Simulation summary

wulfenite (PbMoO4), r2SCAN-optimized structure
functional: mBJ
calculated least direct gap: 3.24 eV

β-K2Hg3Ge2S8, temp. 300 K
functional: r2SCAN+rVV10
median free path (heat carriers): 21 nm
median speed (heat carriers): 1.4 km/s
median lifetime (heat carriers): 16 ps